At the GGA-PBE level, Hf1 O3 Sr1 (R3m) shows a unit-cell volume (hexagonal axes) of 215.0 Å³ and a number of formula units Z of 3. At the r²SCAN level, Ag4 Sb1 Sn1 (P4mm) shows a unit-cell volume of 124.5 Å³ and a number of formula units Z of 1. At the r²SCAN level, CaIn2SnN4 (Pmn21) shows a unit-cell volume (Z = 2) of 256.8 Å³. At the PET-OMAD-S (machine-learned potential) level, Ba1 Cu2 Hf1 Se4 (I222) shows a unit-cell volume (Z = 2) of 407.6 Å³ and a volume per atom of 25.47 Å³. At the r²SCAN+rVV10 level, TaC2H6TeCl5 (Cmc21) shows a unit-cell volume of 1038 Å³, a number of atoms in the cell of 60 and a volume per atom of 17.30 Å³. According to r²SCAN, Co1 Fe1 Ge2 Sc1 (F222) (remark: doubtful: a missing or small moment may come from starting with too little spin, or none) has a unit-cell volume of 293.3 Å³ and a number of formula units Z of 4. At the TM level, Au1 Ba2 Cl1 O2 (R-3m) shows a unit-cell volume (hexagonal axes) of 459.8 Å³ and a number of atoms in the cell of 18. At the GFN1-xTB (tight binding) level, hexagonal diamond Sn (P63/mmc) shows a unit-cell volume of 138.1 Å³, a number of atoms in the cell of 4 and a volume per atom of 34.52 Å³. According to r²SCAN, Cu3 S2 Te2 V1 (Cmm2) has a unit-cell volume (Z = 2) of 359.4 Å³ and a volume per atom of 22.46 Å³. According to DFT-LDA, Ga1 In1 N2 (P-4m2) has a unit-cell volume of 52.54 Å³ and a number of formula units Z of 1. At the GGA-PBE level, Ta3Mo2C5 (Immm) shows a unit-cell volume (Z = 2) of 218.1 Å³. At the r²SCAN level, Ga5 Sb1 Sc6 (Cmmm) shows a unit-cell volume (Z = 2) of 464.6 Å³ and a volume per atom of 19.36 Å³. At the GGA-PBEsol level, Cd1 P8 Sn3 (R-3) shows a unit-cell volume (hexagonal axes, 36 atoms) of 744.5 Å³. According to GGA-PBEsol, cubic K2SiH6 has a unit-cell volume of 447.2 Å³, a number of atoms in the cell of 36 and a volume per atom of 12.42 Å³. At the optPBE-vdW level, As1 Sc1 Se1 Te2 (R-3m) shows a unit-cell volume (hexagonal axes, Z = 6) of 858.7 Å³ and a volume per atom of 28.62 Å³. At the GGA-PBE level, Be2 Os1 (P63/mmc) shows a unit-cell volume (12 atoms) of 116.3 Å³.